Task: estimate the DFT-PBEsol result for Mo2Ru4RhAl (R-3m).
Answer: cell volume V (hexagonal axes) 335.5 Å³ and number of atoms in the cell 24

Task: estimate the r2SCAN+rVV10 result for tetragonal rubidium hexabromotellurate (I4/m).
Answer: cell volume V (Z = 2) 613.3 Å³ and volume per atom 34.07 Å³

Q: What does WC give for Ba2SrMg3O6 (C2)?
A: The cell volume V is 394.0 Å³ and the number of atoms in the cell is 24.

Q: What does OFR2 give for La2S3 (lanthanum sesquisulfide) (P-3m1)?
A: The cell volume V is 129.2 Å³, the number of formula units Z is 1 and the volume per atom is 25.85 Å³.

Q: What does r2SCAN+rVV10 give for LiC6Br (P-6m2)?
A: The cell volume V is 110.6 Å³ and the number of formula units Z is 1.

Q: What does DFT (r2SCAN) give for delta-Ni2Al3?
A: The cell volume V (5 atoms) is 67.60 Å³.

Q: What does r2SCAN+rVV10 give for Zr2Pt2Te3Se5 (Pm)?
A: The cell volume V is 307.8 Å³ and the number of formula units Z is 1.

Task: estimate the DFT-PBE result for NbAl2Ga (I-4m2).
Answer: cell volume V 127.1 Å³ and number of atoms in the cell 8